DFT results

Compound	Symmetry	Functional	Result
Ba3Ni2Sb4 (barium nickel antimonide)	#12	r2SCAN+rVV10	average QTAIM atomic volume of Ba 30.1 Å^3; average QTAIM atomic volume of Ni 18.2 Å^3; average QTAIM atomic volume of Sb 39.5 Å^3
Sc-Ir-In compound ScIr2In	#123	DFT (r2SCAN)	bulk modulus K 191 GPa
Ti-Sn-Bi compound Ti12Sn3Bi	#47	DFT (r2SCAN)	magnetization 0.53 T; spin polarisation at the Fermi level -27 %
film of BAs (111)B on InN (10-10)	-	r2SCAN+rVV10	work of separation 2.77 J/m^2; shortest distance across the interface 1.47 Å; dipole-induced potential shift at the interface 0.83 eV